{"formula": "Ca₄AuGa₃", "sg": "Pmm2", "xc": "r2SCAN", "calculated fundamental gap including spin–orbit effects [eV]": 0.00}
{"formula": "LaIn(AsO₄)₂", "sg": "I4̄", "case": "temp. 300 K", "xc": "r2SCAN", "median mean free path of heat-carrying phonons [nm]": 5.3, "thermal-conductivity-weighted median phonon group velocity [km/s]": 2.4, "τ_median of heat-conducting phonons [ps]": 2.2}